DFT results

compound; symmetry; theory; result
CeNbO4; C2/c; r²SCAN+U; "rms displacement along one axis at 0 K (Ce) 0.033 Å; rms displacement along one axis at 0 K (Nb) 0.034 Å; rms displacement along one axis at 0 K (O) 0.059 Å"
PtSnS; Pca21, no. 29; r²SCAN; "rms displacement along one axis at 0 K (Pt) 0.028 Å; rms displacement along one axis at 0 K (Sn) 0.033 Å; rms displacement along one axis at 0 K (S) 0.045 Å"
InGa2N3; Cmc21, no. 36; r²SCAN; "rms displacement along one axis at 0 K (In) 0.033 Å; rms displacement along one axis at 0 K (Ga) 0.035 Å; rms displacement along one axis at 0 K (N) 0.050 Å"
NdCrOSe2; C2/m; r²SCAN; "rms displacement along one axis at 0 K (Nd) 0.033 Å; rms displacement along one axis at 0 K (Cr) 0.040 Å; rms displacement along one axis at 0 K (O) 0.054 Å; rms displacement along one axis at 0 K (Se) 0.039 Å"
VO2; C2/c; r²SCAN+U; "rms displacement along one axis at 0 K (V) 0.038 Å; rms displacement along one axis at 0 K (O) 0.057 Å"
MnV2TeO7; P-1; r²SCAN+U; "rms displacement along one axis at 0 K (Mn) 0.044 Å; rms displacement along one axis at 0 K (V) 0.038 Å; rms displacement along one axis at 0 K (Te) 0.034 Å; rms displacement along one axis at 0 K (O) 0.059 Å"
Ac2NI2Cl; Ibam; r²SCAN+rVV10; "rms displacement along one axis at 0 K (Ac) 0.032 Å; rms displacement along one axis at 0 K (N) 0.058 Å; rms displacement along one axis at 0 K (I) 0.045 Å; rms displacement along one axis at 0 K (Cl) 0.054 Å"
CsZn4As3; P4/mmm, no. 123; r²SCAN; "rms displacement along one axis at 0 K (Cs) 0.050 Å; rms displacement along one axis at 0 K (Zn) 0.053 Å; rms displacement along one axis at 0 K (As) 0.046 Å"
KNdTe2; R-3m, no. 166; r²SCAN+rVV10; "rms displacement along one axis at 0 K (K) 0.064 Å; rms displacement along one axis at 0 K (Nd) 0.039 Å; rms displacement along one axis at 0 K (Te) 0.041 Å"
orthorhombic bismuth tantalate; -; r²SCAN; "rms displacement along one axis at 0 K (Bi) 0.032 Å; rms displacement along one axis at 0 K (Ta) 0.027 Å; rms displacement along one axis at 0 K (O) 0.059 Å"
Zr2Si (dizirconium silicide); I4/mcm, no. 140; r²SCAN; "rms displacement along one axis at 0 K (Zr) 0.034 Å; rms displacement along one axis at 0 K (Si) 0.047 Å"
BaMnAsF; P4/nmm, no. 129; r²SCAN; "rms displacement along one axis at 0 K (Ba) 0.038 Å; rms displacement along one axis at 0 K (Mn) 0.046 Å; rms displacement along one axis at 0 K (As) 0.043 Å; rms displacement along one axis at 0 K (F) 0.065 Å"
SrLaAgS3; P21/m, no. 11; r²SCAN+rVV10; "rms displacement along one axis at 0 K (Ag) 0.049 Å; rms displacement along one axis at 0 K (Sr) 0.044 Å; rms displacement along one axis at 0 K (La) 0.036 Å; rms displacement along one axis at 0 K (S) 0.053 Å"
Pt2S3 (platinum sesquisulfide); R-3m, no. 166; r²SCAN+rVV10; "rms displacement along one axis at 0 K (Pt) 0.028 Å; rms displacement along one axis at 0 K (S) 0.045 Å"
Cs2LiTlCl6; Fm-3m, no. 225; r²SCAN+rVV10; "rms displacement along one axis at 0 K (Cs) 0.050 Å; rms displacement along one axis at 0 K (Li) 0.115 Å; rms displacement along one axis at 0 K (Tl) 0.036 Å; rms displacement along one axis at 0 K (Cl) 0.066 Å"
KSi; I41/acd; r²SCAN; "rms displacement along one axis at 0 K (K) 0.070 Å; rms displacement along one axis at 0 K (Si) 0.064 Å"